First-principles data

57.5In₂O₃–28.3ZnO–14.2ZrO₂ glass (mol%); r²SCAN with HSE06's shift (remark: a learned potential made the glass); n at 633 nm: 2.124
MgZr7Ta8C16 (space group P-1); r2SCAN; ΔEf: -0.81 eV per atom
La2PtZn (space group Amm2); r2SCAN; Fermi-level DOS including spin-orbit effects: 0.79 per eV per atom; cohesion energy calculated with SO coupling: 4.35 eV per atom
Hg₃Zn₂Se₅ (space group R3m, No. 160); r2SCAN; a-axis lattice constant: 4.208 Å; lattice parameter c: 52.25 Å; density: 7.009 g/cm³; mean nearest-neighbour distance: 2.552 Å
Mg₂TeSe (space group I-42d, No. 122), substitutional Li on the Mg site; r²SCAN+rVV10 with HSE06 band edges; photoluminescence linewidth at room temperature for recombination of a conduction-band electron with the defect in charge state 0: 0.43 eV
Ca2In4Sn3 (space group C2/m); r2SCAN; small-sphere absorption in water over the 400–700 nm range: 9.9 μm²/μm³; small-sphere absorption in water over the 700–1350 nm range: 2.5 μm²/μm³
Y₇SbSe₅ (space group Cmcm, No. 63); r²SCAN+rVV10; EFG Vzz (Sb): -11.9 ×10²¹ V/m²; (Vxx − Vyy)/Vzz at the Sb site: 0.96; magnitude of the Sb quadrupole coupling constant: 156 MHz; highest zero-field quadrupole resonance frequency of the Sb nuclei: 41.5 MHz
SrAu₂Al₅ (space group Immm, No. 71); r2SCAN; average imaginary part of the interband relative permittivity (800–2500 nm): 21